According to PBEsol, Pt3B2 (No. 167) has a unit cell volume (hexagonal axes) of 362.6 Å³ and a number of formula units Z of 6.